tetragonal ScRhIrSn [I-4m2] by DFT-r2SCAN => bare Drude plasma energy 5.06 eV, smallest principal value of unscreened ħω_p 2.38 eV, lowest-energy plasmon 14.05 eV, solar absorptance αs (opaque) 45 %, T_lum (film thickness 10 nm) 25 %, bandwidth of hyperbolic dispersion 0.87 eV
tetragonal CoCu2Al3 [P4/mmm] by DFT-r2SCAN => bare Drude plasma energy 6.01 eV, smallest principal value of unscreened ħω_p 5.13 eV, lowest-energy plasmon 17.43 eV, −ε1/ε2 at 633 nm 0.06, solar absorptance αs (opaque) 39 %, T_lum (film thickness 10 nm) 19 %
cubic Pd2MnSn [Fm-3m] by DFT-r2SCAN => bare Drude plasma energy 6.80 eV, lowest-energy plasmon 12.83 eV, −ε1/ε2 at 633 nm 0.54, solar absorptance αs (opaque) 38 %, T_lum (film thickness 10 nm) 51 %, absorptive part ε2 of the interband dielectric function averaged from 800 to 2500 nm 9.6
rhombohedral VGa12Al6 [R-3] by DFT-r2SCAN => bare Drude plasma energy 4.33 eV, lowest-energy plasmon 14.59 eV, −ε1/ε2 at 633 nm 0.39, solar absorptance αs (opaque) 27 %, T_lum (film thickness 10 nm) 8 %, bandwidth of hyperbolic dispersion 0.00 eV
cubic HfMnCo4 [F-43m] by DFT-r2SCAN => bare Drude plasma energy 3.99 eV, lowest-energy plasmon 9.57 eV, −ε1/ε2 at 633 nm 0.21, solar absorptance αs (opaque) 37 %, T_lum (film thickness 10 nm) 21 %, absorptive part ε2 of the interband dielectric function averaged from 800 to 2500 nm 48
orthorhombic Y2Ga3Al [Fmmm] by DFT-r2SCAN => bare Drude plasma energy 4.33 eV, smallest principal value of unscreened ħω_p 3.78 eV, lowest-energy plasmon 13.97 eV, solar absorptance αs (opaque) 50 %, T_lum (film thickness 10 nm) 30 %, bandwidth of hyperbolic dispersion 0.00 eV
tetragonal Ti2SiSb3 [P-4m2] by DFT-r2SCAN => bare Drude plasma energy 2.92 eV, smallest principal value of unscreened ħω_p 1.52 eV, lowest-energy plasmon 17.39 eV, solar absorptance αs (opaque) 46 %, T_lum (film thickness 10 nm) 13 %, bandwidth of hyperbolic dispersion 0.00 eV
tetragonal BaAuZnGa2 [I-4m2] by DFT-r2SCAN => bare Drude plasma energy 4.89 eV, smallest principal value of unscreened ħω_p 4.76 eV, lowest-energy plasmon 11.21 eV, −ε1/ε2 at 633 nm 0.09, solar absorptance αs (opaque) 38 %, T_lum (film thickness 10 nm) 25 %
hexagonal Hf3NiRhPdAl3 [P-6] by DFT-r2SCAN => bare Drude plasma energy 3.21 eV, smallest principal value of unscreened ħω_p 1.24 eV, lowest-energy plasmon 16.97 eV, solar absorptance αs (opaque) 43 %, T_lum (film thickness 10 nm) 18 %, bandwidth of hyperbolic dispersion 0.49 eV
cubic NiIr5S8 [F-43m] by DFT-r2SCAN => bare Drude plasma energy 2.92 eV, lowest-energy plasmon 22.74 eV, solar absorptance αs (opaque) 55 %, T_lum (film thickness 10 nm) 41 %, absorptive part ε2 of the interband dielectric function averaged from 800 to 2500 nm 20
Zr3RuS6 [R-3] by DFT-r2SCAN => bare Drude plasma energy 2.50 eV, smallest principal value of unscreened ħω_p 1.90 eV, lowest-energy plasmon 20.32 eV, solar absorptance αs (opaque) 61 %, T_lum (film thickness 10 nm) 51 %, bandwidth of hyperbolic dispersion 0.00 eV
orthorhombic As3P [Cmcm] by DFT-r2SCAN => bare Drude plasma energy 2.83 eV, smallest principal value of unscreened ħω_p 1.67 eV, lowest-energy plasmon 18.97 eV, solar absorptance αs (opaque) 44 %, bandwidth of hyperbolic dispersion 0.07 eV
La6SiAs2Te3 [C2/m] by r²SCAN+rVV10 => bare Drude plasma energy 3.32 eV, smallest principal value of unscreened ħω_p 3.05 eV, lowest-energy plasmon 14.17 eV, solar absorptance αs (opaque) 67 %, T_lum (film thickness 10 nm) 54 %, bandwidth of hyperbolic dispersion 0.00 eV
tetragonal LaCu2Zn4 [I4/mmm] by DFT-r2SCAN => bare Drude plasma energy 4.95 eV, smallest principal value of unscreened ħω_p 4.63 eV, lowest-energy plasmon 13.51 eV, −ε1/ε2 at 633 nm 0.20, solar absorptance αs (opaque) 37 %, T_lum (film thickness 10 nm) 17 %
monoclinic ZrNiAl3 [P21/m] by DFT-r2SCAN => bare Drude plasma energy 3.70 eV, smallest principal value of unscreened ħω_p 2.65 eV, lowest-energy plasmon 16.62 eV, solar absorptance αs (opaque) 45 %, T_lum (film thickness 10 nm) 22 %, bandwidth of hyperbolic dispersion 0.00 eV
tetragonal WMo2Cr [P4/mmm] by DFT-r2SCAN => bare Drude plasma energy 5.81 eV, smallest principal value of unscreened ħω_p 5.63 eV, solar absorptance αs (opaque) 35 %, T_lum (film thickness 10 nm) 13 %, bandwidth of hyperbolic dispersion 0.00 eV, absorptive part ε2 of the interband dielectric function averaged from 800 to 2500 nm 57
monoclinic Pt4AlSi3 [Pm] by DFT-r2SCAN => bare Drude plasma energy 4.40 eV, smallest principal value of unscreened ħω_p 3.85 eV, lowest-energy plasmon 19.83 eV, solar absorptance αs (opaque) 52 %, T_lum (film thickness 10 nm) 27 %, bandwidth of hyperbolic dispersion 0.04 eV
tetragonal Fe3Rh4In [P4/mmm] by DFT-r2SCAN => bare Drude plasma energy 4.39 eV, solar absorptance αs (opaque) 42 %, T_lum (film thickness 10 nm) 16 %, bandwidth of hyperbolic dispersion 0.00 eV, absorptive part ε2 of the interband dielectric function averaged from 800 to 2500 nm 26
TiSiS [P4/nmm] by DFT-r2SCAN => bare Drude plasma energy 2.30 eV, smallest principal value of unscreened ħω_p 0.98 eV, lowest-energy plasmon 20.74 eV, solar absorptance αs (opaque) 52 %, T_lum (film thickness 10 nm) 23 %, bandwidth of hyperbolic dispersion 0.22 eV
MgZrIrCu [F-43m] by DFT-r2SCAN => bare Drude plasma energy 4.67 eV, lowest-energy plasmon 13.97 eV, solar absorptance αs (opaque) 44 %, T_lum (film thickness 10 nm) 34 %, absorptive part ε2 of the interband dielectric function averaged from 800 to 2500 nm 32
Hf2Ru5B4 [Pbam] by DFT-r2SCAN => bare Drude plasma energy 2.34 eV, smallest principal value of unscreened ħω_p 1.38 eV, lowest-energy plasmon 23.30 eV, solar absorptance αs (opaque) 51 %, T_lum (film thickness 10 nm) 20 %, bandwidth of hyperbolic dispersion 0.00 eV
La2CoRu2 [Immm] by DFT-r2SCAN => bare Drude plasma energy 3.78 eV, smallest principal value of unscreened ħω_p 3.37 eV, lowest-energy plasmon 10.06 eV, solar absorptance αs (opaque) 41 %, T_lum (film thickness 10 nm) 18 %, bandwidth of hyperbolic dispersion 0.00 eV
tetragonal Nd2MgNi2 [P4/mbm] by DFT-r2SCAN => bare Drude plasma energy 3.29 eV, smallest principal value of unscreened ħω_p 3.13 eV, lowest-energy plasmon 12.75 eV, −ε1/ε2 at 633 nm 0.26, solar absorptance αs (opaque) 36 %, T_lum (film thickness 10 nm) 21 %
monoclinic RhPd2Pt6 [C2/m] by DFT-r2SCAN => bare Drude plasma energy 7.39 eV, smallest principal value of unscreened ħω_p 7.01 eV, lowest-energy plasmon 22.47 eV, −ε1/ε2 at 633 nm 1.5, solar absorptance αs (opaque) 16 %, T_lum (film thickness 10 nm) 19 %